Calculated properties

Crystal, Space group, Method, Volume of the unit cell [Å³], Number of formula units Z, Volume per atom [Å³]
hexagonal palladium cobalt platinum germanide (PdCo2PtGe2), P-6m2, PBE, 83.95, 1, 13.99